First-principles data

| crystal | symmetry | method | result |
|---|---|---|---|
| TaNbAs2O10 | Pm, #6 | r²SCAN | conventional cell volume 174.5 Å³; number of formula units Z 1 |
| gold | Cmcm, #63 | r2SCAN+D4 | unit cell volume 140.7 Å³; number of atoms in the cell 8; volume per atom 17.59 Å³ |
| Tl2MoO6 | P-31m | PBEsol | conventional cell volume (9 atoms) 114.9 Å³ |
| HfZr2Ga4 | Immm, #71 | PBEsol | cell volume 252.8 Å³; number of formula units Z 2 |
| Zr30BeIn4Bi18N | P31m | PBEsol | unit-cell volume 1184 Å³; number of formula units Z 1 |
| L21 LuCu2In | - | PBE+D3(BJ) | cell volume 270.2 Å³; number of atoms in the cell 16 |
| TiCuAuZn | F-43m | r²SCAN | cell volume 235.5 Å³; number of formula units Z 4 |
| AlInPAs | R3m, #160 | PBE | cell volume V (hexagonal axes, 12 atoms) 299.0 Å³ |
| BaRhIrSn2 | I-4m2 | r²SCAN | unit cell volume 242.0 Å³; number of formula units Z 2 |
| LuZrO3F | P21 | r²SCAN | unit cell volume (12 atoms) 144.4 Å³ |
| Ta2Ni3Ge | P63/mmc, #194 | PBEsol | unit-cell volume 155.8 Å³; number of formula units Z 2 |
| RbIn4 | I4/mmm, #139 | r²SCAN | volume of the conventional unit cell (10 atoms) 309.9 Å³ |